First-principles data

According to r2SCAN+rVV10, monoclinic NbSn₂Cl₈ in C2/m has an in-plane effective electron mass m*_e,∥ of 3.5 m₀, an electron effective mass m_n* (density of states) of 3.1 m₀, an effective conduction band density of states (300 K) of 1.4e+20 per cm³, a splitting between the lowest CB and the next like-spin CB of 0.07 eV, an effective mass of holes of 2.0 m₀ and an in-plane hole effective mass m*_h,∥ of 1.9 m₀.